Computed values

Cs3LiPu2Br9 (P-3m1) was studied in r²SCAN+U, where its Pu-6d N(EF) per eV per Pu atom equals 0.021, its Pu-5f N(EF) per eV per Pu atom equals 3.08 and its Br-4p N(EF) per eV per Br atom equals 0.027.

Within DFT-r2SCAN, LaYMgAg (F-43m) is found to have a La-5d N(EF) per eV per La atom of 1.76, a La-4f N(EF) per eV per La atom of 0.12, an Y-4d N(EF) per eV per Y atom of 1.39 and an Ag-4d N(EF) per eV per Ag atom of 0.14.

Within DFT-r2SCAN, NbMo8 (I4/mmm) is found to have a Nb-4d N(EF) per eV per Nb atom of 0.33 and a Mo-4d N(EF) per eV per Mo atom of 0.39.

Within DFT-r2SCAN, NiPd5Pt6 (Immm) is found to have a Ni-3d N(EF) per eV per Ni atom of 1.29, a Pd-4d N(EF) per eV per Pd atom of 1.17 and a Pt-5d N(EF) per eV per Pt atom of 1.20.